At the SevenNet-0 (machine-learned potential) level, HgSbP [R3m] (remark: doubtful: it relaxed to a cell whose proportions differ from the given one's by over 8%) shows a cell volume V (hexagonal axes) of 261.1 Å³ and a number of formula units Z of 3.